Calculated properties

Calculations on SnTeSe₄ (space group #10) with HSE06 + SOC yield an intrinsic Seebeck coefficient along the direction of highest electrical conductivity at 300 K of 35 uV/K, an intrinsic Seebeck coefficient along the direction of highest electrical conductivity at 600 K of 14 uV/K, an intrinsic Seebeck coefficient along the direction of highest electrical conductivity at 900 K of 9 uV/K, an intrinsic thermopower along the second most conductive direction at 300 K of 13 uV/K, an intrinsic thermopower along the second most conductive direction at 600 K of 71 uV/K and an intrinsic thermopower along the second most conductive direction at 900 K of 59 uV/K.

With HSE06 + SOC, we obtain for MgCd3Te4 (space group Amm2) an intrinsic Seebeck coefficient at 900 K of -592 uV/K.

Calculations on Sn₂BaO₃ (space group #15) with HSE06 + SOC yield an intrinsic Seebeck coefficient along the direction of highest electrical conductivity at 900 K of 698 uV/K and an intrinsic thermopower along the second most conductive direction at 900 K of -728 uV/K.

Calculations on Rb2PdI2Br4 (space group I4/mmm) with r2SCAN + SOC (remark: The undoped crystal's own electrons and holes change the coefficient by 10 μV/K or more up to 10¹⁸ per cm³ at 300 K, up to 10¹⁹ at 600 K and up to 10²⁰ at 900 K, and the second set's often at heavier doping and lower temperature too. Those values, of which some even have their sign reversed, hang on the gap, and on giving electrons and holes the same relaxation time. r2SCAN usually makes a gap too narrow. HSE06 gives these bands a gap of 0.85 eV) yield a Seebeck coefficient Sa of the undoped material at 600 K of 95 uV/K, a Seebeck coefficient Sa of the undoped material at 900 K of 112 uV/K, an intrinsic c-axis thermopower at 300 K of -554 uV/K, an intrinsic c-axis thermopower at 600 K of -354 uV/K and an intrinsic c-axis thermopower at 900 K of -290 uV/K.

Calculations on CdGeN2 (space group I-42d) with r2SCAN + SOC (remark: The undoped crystal's own electrons and holes change the coefficient by 10 μV/K or more up to 10¹⁸ per cm³ at 900 K, and the second set's often at heavier doping and lower temperature too. Those values hang on the gap, and on giving electrons and holes the same relaxation time. r2SCAN usually makes a gap too narrow. HSE06 gives these bands a gap of 2.03 eV) yield an intrinsic Seebeck coefficient at 900 K of -535 uV/K.

With r2SCAN + SOC, we obtain for Cu₉SbAs₂S₁₂ (space group #121) (remark: The undoped crystal's own electrons and holes change the coefficient by 10 μV/K or more up to 10²⁰ per cm³ at 300 K, up to 10²⁰ at 600 K and up to 10²¹ at 900 K, and the second set's often at heavier doping and lower temperature too. Those values hang on the overlap, and on giving electrons and holes the same relaxation time. r2SCAN can close a real gap. HSE06 gives these bands a gap of 0.62 eV) an intrinsic Seebeck coefficient at 300 K of 35 uV/K, an intrinsic Seebeck coefficient at 600 K of 32 uV/K and an intrinsic Seebeck coefficient at 900 K of 31 uV/K.

With r2SCAN + SOC, we obtain for ZnSiP (space group #12) (remark: The undoped crystal's own electrons and holes change the coefficient by 10 μV/K or more up to 10¹⁹ per cm³ at 300 K, up to 10²⁰ at 600 K and up to 10²⁰ at 900 K, and the second set's often at heavier doping and lower temperature too. Those values, of which some even have their sign reversed, hang on the overlap, and on giving electrons and holes the same relaxation time. r2SCAN can close a real gap. HSE06 gives these bands a gap of 0.37 eV) an intrinsic Seebeck coefficient at 300 K of -12 uV/K, an intrinsic Seebeck coefficient at 600 K of -20 uV/K and an intrinsic Seebeck coefficient at 900 K of -40 uV/K.

With HSE06 + SOC, we obtain for BaAlGeF (space group P4/nmm) an intrinsic Seebeck coefficient at 300 K of 16 uV/K, an intrinsic Seebeck coefficient at 600 K of 34 uV/K and an intrinsic Seebeck coefficient at 900 K of 39 uV/K.